Calculated properties

Ti$_6$Zn$_4$AlCd (space group C2/m) | WC (remark: doubtful: it includes the strain energy of another functional's geometry) | excess enthalpy over a mechanical mixture of Cmmm Ti$_3$Zn$_2$Cd and Cmmm Ti$_3$Zn$_2$Al 0.099 meV atom⁻¹